DFT results

With LDA, we obtain for Al2AsCuTe2 (I-4m2) an orientationally averaged effective hole mass (harmonic average) of 0.251 m₀, a Voigt–Reuss–Hill shear modulus of 30.02 GPa, a polycrystalline Young's modulus (Hill) of 78.48 GPa, a stiffness matrix element C11 of 115.8 GPa and a stiffness matrix element C12 of 33.90 GPa.
With PBEsol, we obtain for AlF6Ir (R-3) (remark: doubtful) an orientationally averaged effective hole mass (harmonic average) of 9.202 m₀.
With r2SCAN, we obtain for LiPdTiTl (F-43m) an orientationally averaged effective hole mass (harmonic average) of 0.887 m₀.
Calculations on AgF3Na2 (Immm) with r2SCAN yield an orientationally averaged effective hole mass (harmonic average) of 2.013 m₀.
Calculations on Li2SnSrTe4 (I-42m) with BLYP (remark: doubtful: it relaxed to a cell whose proportions differ from the given one's by over 8%) yield an orientationally averaged effective hole mass (harmonic average) of 0.692 m₀.
With AM05, we obtain for Pb4SeTe4Zn (R3m) an orientationally averaged effective hole mass (harmonic average) of 0.507 m₀.
Calculations on Al4S2SeTe (R3m) with rVV10 yield an orientationally averaged effective hole mass (harmonic average) of 0.315 m₀, a Voigt–Reuss–Hill shear modulus of 17.23 GPa, a polycrystalline Young's modulus (Hill) of 43.78 GPa, a stiffness matrix element C11 of 91.00 GPa and a stiffness matrix element C12 of 24.95 GPa.
Calculations on C7H11NO4 (P2_1) (at 4 GPa) with rVV10 yield an orientationally averaged effective hole mass (harmonic average) of 2.160 m₀.
Calculations on AgBaNaSe2 (Cmme) with LDA (remark: doubtful) yield an orientationally averaged effective hole mass (harmonic average) of 0.616 m₀.
With r2SCAN, we obtain for P3Cl14Br (I4/m) (-2% uniaxial strain along [110]) (remark: doubtful) an orientationally averaged effective hole mass (harmonic average) of 4.747 m₀.
Calculations on BiLiO6Ti2 (P4mm) with PBEsol yield an orientationally averaged effective hole mass (harmonic average) of 0.523 m₀.
Calculations on Sc2CF2 (P-3m1) with optB88-vdW (remark: doubtful) yield an orientationally averaged effective hole mass (harmonic average) of 1.100 m₀.